Calculated properties

Crystal & Space group & Case & Functional & Remark & Result \\
\hline
CuAuSn & I4/mmm & - & r2SCAN meta-GGA & metallic, and in good metals electrons carry most of the heat & Wiedemann–Franz electronic thermal conductivity at 300 K 68 W/(m·K); bulk/shear modulus ratio 3.05; speed of sound (longitudinal) 3.59 km/s; transverse speed of sound 1.71 km/s; average elastic wave velocity v$_m$ 1.93 km/s; Debye temperature 219 K; theoretical minimum κ$_L$ 0.57 W/(m·K) \\
Co$_{0.8}$P$_{0.2}$ glass & - & - & r2SCAN meta-GGA & a learned potential made the glass; this method failed its lab check & κ$_{lat}$ at T = 300 K 0.86 W/(m·K) \\
Ba$_2$ZnSbO$_6$ & R-3m & - & r2SCAN meta-GGA & - & centroid of the Ba-projected phonon DOS 90 cm-1; centroid of the Zn-projected phonon DOS 201 cm-1; centroid of the Sb-projected phonon DOS 227 cm-1; centroid of the O-projected phonon DOS 364 cm-1 \\
MnMoIr$_6$ & P-6m2 & 1:1 superlattice & MS2 & - & net spin moment 0.34 μB/atom \\
Pt2MnAl & I4/mmm & - & r2SCAN meta-GGA & - & magnitude of m$_s$(Mn) with SOC 4.00 Bohr magnetons \\
C$_6$H$_{16}$Cl$_2$N$_2$Pd & Cc & - & r2SCAN+rVV10 & - & hole band mass in a direction inclined at 2° to [001] 6.9 mₑ; hole effective mass at 2° from the a* axis 12 mₑ \\
TaPd12In3 & P4/mmm & - & r2SCAN meta-GGA & - & imaginary part of the interband dielectric function at 0.5 eV 47; imaginary part of the interband dielectric function at 0.75 eV 44; imaginary part of the interband dielectric function at 1 eV 29; imaginary part of the interband dielectric function at 1.25 eV 32; imaginary part of the interband dielectric function at 1.5 eV 39; imaginary part of the interband dielectric function at 2 eV 33 \\
Mg$_2$Pd$_2$Sn & Immm & - & r2SCAN meta-GGA & - & NN Pd–Sn separation 2.64 Å; NN Mg–Pd separation 2.77 Å \\